First-principles data

* Zr5AlPb3 (P63/mcm), (10-11) surface, ending in half a plane of Zr2Al over Pb: DFT-r2SCAN surface energy 1.60 J/m2
* YNi4As2 (P42/mnm), (100) surface, ending in half a plane of Y over Ni: DFT-r2SCAN surface energy 1.70 J/m2